| crystal | space group | system | theory | relative volume change [%] |
|---|---|---|---|---|
| SnSi3 | #164 | under an applied pressure of 6 GPa | r²SCAN | -6.557 |